Sr2Cu4ZnGe3 (P-4m2) by r2SCAN → elastic stiffness C11 145 GPa, elastic stiffness C12 21.3 GPa, elastic stiffness C13 64.4 GPa, elastic stiffness C33 113 GPa, elastic stiffness C44 46.2 GPa, elastic stiffness C66 28.4 GPa
β′-Mg9Si5, p-type transport by r2SCAN + spin-orbit coupling (remark: The undoped crystal's own electrons and holes change the coefficient by 10 μV/K or more up to 10¹⁹ per cm³ at 300 K, up to 10¹⁹ at 600 K and up to 10²⁰ at 900 K, and the second set's often at heavier doping and lower temperature too. Those values, of which some even have their sign reversed, hang on the gap, and on giving electrons and holes the same relaxation time. r2SCAN usually makes a gap too narrow. HSE06 gives these bands a gap of 0.17 eV) → 900 K Seebeck coefficient when doped to 1e+18 carriers per cubic centimeter -21 μV K⁻¹, 900 K Seebeck coefficient when doped to 1e+20 carriers per cubic centimeter 142 μV K⁻¹, 900 K Seebeck coefficient when doped to 1e+21 carriers per cubic centimeter 103 μV K⁻¹
MgCoO(PO4) (P-1) by r2SCAN+U → elastic stiffness C44 82.3 GPa, elastic stiffness C55 75.5 GPa, elastic stiffness C66 63.3 GPa, elastic stiffness C14 4.9 GPa, elastic stiffness C15 -7.8 GPa, elastic stiffness C16 -13.5 GPa
NbGe (P213) by r2SCAN → lowest formation energy of an AB + BA antisite defect pair 2.86 eV
tetragonal ZnRa2Ge2O7 (No. 113) by r2SCAN → Vzz at the Ra nucleus 18.2 ×10²¹ V/m², EFG asymmetry parameter η at the Ra site 0.63, Vzz at the Zn nucleus 5.23 ×10²¹ V/m², EFG asymmetry parameter η at the Zn site 0.00, unsigned quadrupole coupling constant (QCC) of Zn 15.4 MHz, Zn NQR frequency ν_NQR (highest line) 4.63 MHz
glassy Ti0.81Nb0.19O2.095 by r2SCAN+rVV10 (remark: a learned potential made the glass) → density ρ 4.095 g cm⁻³, E-modulus 119.119 GPa, mean cationic coordination number ⟨CN⟩ 5.712, mean bond length ⟨d⟩ 1.956 Å, ΔE_form -3.192 eV per atom
tetragonal lutetium tantalum oxide LuTaO4 (No. 88), magnesium replacing lutetium (Mg_Lu) by HSE06 → charge-state transition level (+1/-1) referenced to the VBM 1.16 eV, charge-state transition level (+1/-1) under the CBM 4.85 eV
hexagonal Pt-Zn-Ga compound PtZn2Ga (No. 194), (10-12) surface plane, PtZn termination above Zn2Ga2 by r2SCAN → surface energy per unit area 1.05 J/m²
cubic lithium iron oxide Li2FeO4 (No. 227) by r2SCAN+rVV10 → total magnetic moment per atom 0.00 Bohr magnetons per atom
cubic Ca-Al compound CaAl3 (No. 225) by LDA → frequency of the lowest Γ-point optical mode (negative values denote imaginary frequencies) 185.8 cm^-1
orthorhombic Hg3STe2 (No. 36) by Stillinger-Weber (force field) → bulk modulus K 48 GPa
tetragonal strontium vanadium oxide SrV4O9 (No. 85) by HSE06 → calculated Eg 3.99 eV